* Sn₂Sb₂Te₅ in P3̄m1, 121Sb Mössbauer spectrum: r2SCAN+rVV10 isomer shift against InSb (Sb) -6.14 mm/s, quadrupole coupling (Sb) 0.49 mm/s, field gradient Vzz (Sb) -1.11 ×10²¹ V/m², field gradient's asymmetry (Sb) 0.00
* TaMoPd₄ in Pmmm: r2SCAN elastic constant (C44) 136 GPa, elastic constant (C55) 60.3 GPa, elastic constant (C66) 130 GPa
* LaPdSbO6 in P312, interstitial H, in equilibrium with the phases into which the crystal would decompose: r2SCAN with HSE06 band edges formation energy with Fermi level at valence band top (charge +1) -1.42 eV, formation energy with Fermi level at valence band top (charge 0) 0.94 eV, formation energy with Fermi level at valence band top (charge -1) 4.04 eV
* Sc₄SnC₂Sb in P6̄m2: r2SCAN mean Bader basin volume (Sc) 10.8 Å³, mean Bader basin volume (Sn) 33.3 Å³, mean Bader basin volume (C) 18.4 Å³, mean Bader basin volume (Sb) 31.8 Å³
* PdPtZnIn in F4̄3m: r2SCAN wavelength (dip in reflectance) 410 nm, reflectance (dip in reflectance) 29 %
* Hf3CoTe in P21/m: r2SCAN field gradient Vzz (Co) 2.82 ×10²¹ V/m², field gradient's asymmetry (Co) 0.17, quadrupole coupling size (Co) 28.6 MHz, highest NQR line (Co) 6.12 MHz, field gradient Vzz (Te) 11.0 ×10²¹ V/m², field gradient's asymmetry (Te) 0.42
* Bi₂CmO₄Br in P4/mmm: r2SCAN calculated band gap with spin-orbit coupling 0.23 eV
* Ac₆BiO₁₂ in R3̄: r2SCAN net magnetic moment 0.1 μB/atom
* Mn(O₂)F₄ in P1̄: r2SCAN+rVV10 site moments (Mn) 2.59 μB, site moments (O) 0.48 μB
* AlVAsO₆ in P4₂nm, T/K = 600: r2SCAN+U frequency below which heat is carried in 100 nm grains (50%) 142 cm-1, frequency below which heat is carried in 100 nm grains (90%) 376 cm-1
* Sc₆SbAs₃Se₂ in C2: r2SCAN formation energy -1.6 eV/atom
* tetragonal FePt(101)/cubic PrHg(111) interface: r2SCAN+rVV10 work of separation 2.70 J/m², shortest distance across 2.50 Å, contact potential 2.19 eV
* LaPdPtGa in P6̄m2: r2SCAN electrons per atom (filled shells, La 5d) 2.0, band centre from the Fermi level (filled shells, La 5d) -2.81 eV, electrons per atom (filled shells, La 4f) 0.2, band centre from the Fermi level (filled shells, La 4f) -2.42 eV, electrons per atom (filled shells, Pd 4d) 9.3, band centre from the Fermi level (filled shells, Pd 4d) -3.34 eV
* 2H-WSe₂, Ruᵢ: r2SCAN+rVV10 with HSE06 band edges unpaired electrons (charge +2) 0.00, unpaired electrons (charge 0) 2, unpaired electrons (charge -1) 1, unpaired electrons (charge -2) 0.00
* Sc₂Rh₃Au₃ in P4mm: r2SCAN shear modulus 68 GPa, Young's modulus 180 GPa
* BaMg₂Si₂ in I4/mmm, hole transport: r2SCAN+SOC (remark: The undoped crystal's own electrons and holes change the coefficient by 10 μV/K or more up to 10²¹ per cm³ at 300 K, up to 10²¹ at 600 K and up to 10²¹ at 900 K, and the second set's often at heavier doping and lower temperature too. Those values, of which some even have their sign reversed, hang on the overlap, and on giving electrons and holes the same relaxation time. r2SCAN can close a real gap. HSE06 gives these bands no gap) highest power factor over relaxation time (300 K) 1.2 ×10¹⁰ W/(m K² s), highest power factor over relaxation time (600 K) 4.8 ×10¹⁰ W/(m K² s), highest power factor over relaxation time (900 K) 7.5 ×10¹⁰ W/(m K² s)
* BaNi₅Ge₂ in Immm: r2SCAN width of hyperbolic range 0.00 eV, mean interband ε2 from 800 to 2500 nm 38
* CaNi₂Sn₂ in C2/m: r2SCAN field gradient Vzz (Ca) -3.23 ×10²¹ V/m², field gradient's asymmetry (Ca) 0.70, quadrupole coupling size (Ca) 3.19 MHz, highest NQR line (Ca) 0.647 MHz, field gradient Vzz (Ni) -2.04 ×10²¹ V/m², field gradient's asymmetry (Ni) 0.46
* EuSc₂Te₄ in P2/m, 151Eu Mössbauer spectrum: r2SCAN+rVV10 isomer shift against EuF3 (Eu) -11.1 mm/s, quadrupole coupling (Eu) -5.36 mm/s, field gradient Vzz (Eu) -4.26 ×10²¹ V/m², field gradient's asymmetry (Eu) 0.48
* SrGaH5 in Pnma, (001) surface, ending in H (out of GaH3) over GaH2 (out of GaH3) and 2 H: r2SCAN surface energy 0.4 J/m2
* LiBaMgAlSiN₄ in I4̄: PBEsol, at the ground state's structure estimated depth of Ce³⁺'s 5d level below the conduction band -0.01 eV
* Sr₂HgO₂Cl₂ in C2/m, (001) in-plane biaxial strain of +0.5%: PBEsol lowest optical phonon at the zone centre (negative if imaginary) 46.06 cm⁻¹, mean electronic relative permittivity 3.599, long-wavelength refractive index (mean over directions) 1.897
* Cs₂Al₂O(PO₄)₂ in P1̄, hole transport: r2SCAN+SOC (remark: The holes are so heavy that they may hop rather than move in bands, which the calculation assumes) highest power factor over relaxation time (300 K) 5.4 ×10¹⁰ W/(m K² s), highest power factor over relaxation time (600 K) 6.0 ×10¹⁰ W/(m K² s), highest power factor over relaxation time (900 K) 5.7 ×10¹⁰ W/(m K² s)
* C₁₀H₁₄O₄Pt in P1̄, (001) in-plane biaxial strain of -2.4%: HSE06+BSE energy of the lowest bright exciton 2.893 eV
* Mg₂AgAu₄Al in R3̄m: r2SCAN states at Fermi level with spin-orbit coupling 0.26 per eV per atom
* RbCoAsF₆ in P1: r2SCAN+U calculated least direct gap 3.81 eV
* KNbOBr4 in C2: HSE06 calculated least direct gap 2.82 eV, calculated band gap with spin-orbit coupling 2.73 eV
* FeO in Immm, double counting: following, bands: pbesol, kelvin: 600: PBEsol+DMFT at 600 K, paramagnetic gap of the paramagnet by DMFT 2.3 eV, paramagnet's largest lasting local moment along one axis by DMFT 3.85 μB, largest instantaneous local moment along one axis by DMFT 3.87 μB
* MgZnGaS₃Cl in P2₁/c: r2SCAN+U, scaled to measurement energy of Mn²⁺'s emission from r2SCAN+U 1.61 eV
* A-type La₂O₃, Pd_La: r2SCAN with HSE06 band edges (remark: further charges may be stable) emission width at 300 K (hole capture at charge -3) 0.59 eV
* Zr₂FeCu in P4/mmm: r2SCAN absorption of a small sphere in water (400 to 700 nm) 16 μm²/μm³, absorption of a small sphere in water (700 to 1350 nm) 6.4 μm²/μm³
* Rh₄IrIn₅ in P4/mmm: r2SCAN mean Bader charge (Rh) -0.69 e, mean Bader charge (Ir) -0.93 e, mean Bader charge (In) 0.74 e